At the r2SCAN+rVV10 level, GdTmH2Cl4 (P-6m2) shows a unit cell volume of 154.3 Å³ and a number of atoms in the cell of 8.

At the PET-OMat-S (machine-learned potential) level, Sn4Ti5Hf (P4/m) shows a unit cell volume of 200.3 Å³, a number of formula units Z of 1 and a volume per atom of 20.03 Å³.

According to PBEsol, AuIn2 (Fm-3m) has a unit cell volume of 277.5 Å³ and a number of formula units Z of 4.

At the r2SCAN level, In12TiLa3 (P4/mmm) shows a unit cell volume (Z = 1) of 410.7 Å³.

At the PET-OMat-S (machine-learned potential) level, FeSi-type AlPd shows a unit cell volume (8 atoms) of 117.8 Å³.

At the r2SCAN level, Sc24FeSe23S24 (P1) shows a unit cell volume of 1529 Å³ and a number of atoms in the cell of 72.

At the PET-OMat-S (machine-learned potential) level, copper zinc tin sulfide (Cu2ZnSnS4) (Ama2) shows a unit cell volume of 657.0 Å³ and a number of formula units Z of 4.

According to r2SCAN, BeCaO2 (P2_1/c) has a unit cell volume (16 atoms) of 166.7 Å³.

According to r2SCAN, UAl3 (Pm-3m) has a unit cell volume of 78.84 Å³, a number of atoms in the cell of 4 and a volume per atom of 19.71 Å³.

At the PBEsol level, Zn4MgSSe4 (R3m) shows a unit cell volume (hexagonal axes) of 672.0 Å³ and a number of formula units Z of 3.

According to TPSS, MoAg (Cmmm) has a unit cell volume of 64.15 Å³, a number of atoms in the cell of 4 and a volume per atom of 16.04 Å³.

At the rev-vdW-DF2 level, PbMgO2 (P4/nmm) shows a unit cell volume (Z = 2) of 146.1 Å³ and a volume per atom of 18.26 Å³.

At the r2SCAN level, magnesium tantalate (MgTa2O6) (P4_2/mnm) shows a unit cell volume of 204.8 Å³ and a number of formula units Z of 2.

According to MACE-MPA-0 (machine-learned potential), IrFeCaGe2 (I-4m2) has a unit cell volume (10 atoms) of 175.4 Å³.

According to WC, bcc sodium has a unit cell volume (2 atoms) of 73.80 Å³ and a volume per atom of 36.90 Å³.

According to HSE06, Hf2Mn3Ga (R-3m) has a unit cell volume (hexagonal axes, Z = 3) of 260.1 Å³ and a volume per atom of 14.45 Å³.